Compound	Space group	Functional	Result
V7Mn8Si	R-3m	r2SCAN	cell volume V (hexagonal axes, 48 atoms) 630.7 Å³
MgGeO3	R32	PBE+D3(BJ)	cell volume V (hexagonal axes, 30 atoms) 299.1 Å³
CsSc26C20	Fm-3m	r2SCAN	cell volume V 2841 Å³; number of atoms in the cell 188
B2 HfRu	Pm-3m	r2SCAN	cell volume V (Z = 1) 33.85 Å³; volume per atom 16.93 Å³
PbCdSTe	R3m	PBEsol	cell volume V (hexagonal axes) 375.5 Å³; number of formula units Z 3; volume per atom 31.29 Å³
MgS	R3m	PBEsol	cell volume V (hexagonal axes, 18 atoms) 405.6 Å³
Y2OIBr	C2/m	r2SCAN+D3(BJ)	cell volume V (20 atoms) 548.5 Å³
CuAg2C3N3S3	Cm	PBEsol	cell volume V (Z = 2) 474.8 Å³
CoNiSi4	P4/mmm	PBEsol	cell volume V 75.83 Å³; number of atoms in the cell 6
AgIn4Sn4	I-42m	r2SCAN	cell volume V (18 atoms) 491.6 Å³
half-Heusler TiIrSn	-	PBE	cell volume V (12 atoms) 239.2 Å³; volume per atom 19.93 Å³
Y2S2Se	Immm	PET-OMat-S+D3(BJ) (machine-learned potential)	cell volume V 267.0 Å³; number of formula units Z 2; volume per atom 26.70 Å³
Zn2GaMoN4	Pmn2_1	r2SCAN	cell volume V 193.1 Å³; number of atoms in the cell 16
Hf5MoNi4	P4/mmm	HSE06	cell volume V 164.7 Å³; number of formula units Z 1
ScV2Al4	I4/mmm	SevenNet-0 (machine-learned potential)	cell volume V (14 atoms) 227.6 Å³
Na3LiO4	Cm	r2SCAN	cell volume V 202.2 Å³; number of formula units Z 2
LiRh4InGa4	P4/m	r2SCAN+rVV10	cell volume V (10 atoms) 145.0 Å³
Ba2SrMoO6	Fm-3m	PBEsol	cell volume V (Z = 4) 625.5 Å³; volume per atom 15.64 Å³
Ba7As3	P6_3mc	r2SCAN+rVV10	cell volume V (Z = 2) 845.0 Å³
CuAlCr4S8	F-43m	PBE	cell volume V (56 atoms) 988.6 Å³; volume per atom 17.65 Å³
Na2CdSnS4	Pmn2_1	r2SCAN	cell volume V (16 atoms) 430.1 Å³
MgHgTe2	P-4m2	r2SCAN	cell volume V (4 atoms) 138.5 Å³
SnGeSi2S8	Imm2	PBEsol	cell volume V 464.9 Å³; number of formula units Z 2
Cu2Cr2O7	Fdd2	r2SCAN+U	cell volume V (88 atoms) 1078 Å³; volume per atom 12.25 Å³